First-principles data

Task: estimate the DFT-r2SCAN result for YBi<sub>2</sub>InO<sub>6</sub> (yttrium bismuth indium oxide) (#14) (for T = 600 K).
Answer: lattice thermal conductivity κ<sub>L</sub> of an individual 100 nm crystallite along the a axis 1.7 W/mK, κ<sub>L</sub> ∥ b (within one 100 nm grain) 1.6 W/mK and lattice thermal conductivity κ<sub>L</sub> of an individual 100 nm crystallite along the c axis 1.7 W/mK

Task: estimate the DFT-r2SCAN result for Nb<sub>3</sub>S (niobium sulfide) (#121).
Answer: CIE 1976 lightness 82, CIELAB red-green coordinate a* 1, b* coordinate in CIELAB colour space 1 and chroma C* 1

Q: What does DFT-r2SCAN give for MnTaV<sub>2</sub>O<sub>8</sub> (manganese tantalum vanadium oxide) (#65)?
A: The ΔE<sub>hull</sub> is 37 meV atom⁻¹, the atomisation energy per atom is 6.24 eV per atom, the density ρ is 6.23 g/cm^3 and the formation energy per atom including spin-orbit coupling is -2.636 eV per atom.

Task: estimate the r2SCAN+rVV10 result for the hexagonal GaN(10-10)/trigonal SiO<sub>2</sub>(10-10) interface.
Answer: shortest interatomic distance across the interface 1.79 angstrom